compound & symmetry & method & hole mass (at 2° from [101]) [m_e] & hole mass (along b) [m_e] & hole mass (along [10−1]) [m_e] \\
\hline
MnCl₄ & P2/c & r²SCAN+U+rVV10 & 2.2 & 2.6 & 8.2 \\